Computed values

[GGA-PBEsol] Sn2SeTe [R-3m, No. 166]: unit cell volume (hexagonal axes) = 343.4 Å³, number of formula units Z = 3
[GGA-PBEsol] HfTiPd4 [Cmmm, No. 65] (remark: doubtful: it relaxed to a cell whose proportions differ from the given one's by over 8%): cell volume = 189.1 Å³, number of formula units Z = 2
[GGA-PBEsol] InSn [P63/mmc, No. 194]: unit cell volume (4 atoms) = 113.2 Å³
[MACE-MPA-0 (machine-learned potential)] PbSrBiSbO6 [F-43m, No. 216]: unit cell volume = 633.7 Å³, number of formula units Z = 4
[GFN1-xTB (tight binding)] CSi7 [P-4m2, No. 115]: cell volume (Z = 1) = 150.6 Å³
[r²SCAN] Ag9Zn2In [P4/mmm]: cell volume V = 205.2 Å³, number of atoms in the cell = 12
[r²SCAN] Zr2Mn2FeSi [Cmcm, No. 63]: volume of the unit cell = 363.8 Å³, number of formula units Z = 4
[AM05] ZnSb2 [Pna21, No. 33]: unit cell volume = 370.6 Å³, number of formula units Z = 4
[PET-OMat-S (machine-learned potential)] LaPdSi [I41md, No. 109]: cell volume V = 270.6 Å³, number of formula units Z = 4
[GGA-PBEsol] niobium: volume of the conventional unit cell (2 atoms) = 34.90 Å³
[r²SCAN+rVV10] Bi2MoO5Br2 [Amm2, No. 38]: unit cell volume (Z = 2) = 396.6 Å³
[AM05] YCoIn5 [P4/mmm, No. 123]: unit cell volume = 150.0 Å³, number of formula units Z = 1
[r²SCAN] Zr16SiAs15 [Im-3m, No. 229]: cell volume V = 1299 Å³, number of atoms in the cell = 64
[HSE12s] A15 Ti3Ir [Pm-3n, No. 223]: unit cell volume = 123.4 Å³, number of atoms in the cell = 8
[GGA-PBE] B2NAs [R3m, No. 160]: unit cell volume (hexagonal axes, Z = 3) = 119.2 Å³, volume per atom = 9.933 Å³
[r²SCAN+D3(BJ)] lithium phosphide [Fm-3m, No. 225]: volume of the unit cell = 202.9 Å³, number of atoms in the cell = 16
[r²SCAN] PtAuMg6 [P-6m2, No. 187]: cell volume (8 atoms) = 145.5 Å³
[r²SCAN] Ca2PdCu2 [Immm]: cell volume V = 200.4 Å³, number of formula units Z = 2, volume per atom = 20.04 Å³
[r²SCAN+rVV10] Al2CS [Pna21, No. 33]: volume of the conventional unit cell = 242.7 Å³, number of formula units Z = 4
[GGA-PBEsol] Ba2Si3Ge [Imm2, No. 44]: unit cell volume (12 atoms) = 305.4 Å³
[r²SCAN+U] LiFeF4 [P-1]: unit cell volume = 199.8 Å³, number of formula units Z = 3
[r²SCAN] NbIn8S [P-3m1, No. 164]: cell volume V = 494.0 Å³, number of atoms in the cell = 20, volume per atom = 24.70 Å³
[r²SCAN] Ba2CrNbO6 [Fm-3m, No. 225] (remark: not the ground state): unit cell volume = 522.9 Å³, number of atoms in the cell = 40
[r²SCAN+U] MnZrO4 [P2/c, No. 13]: unit cell volume = 123.8 Å³, number of formula units Z = 2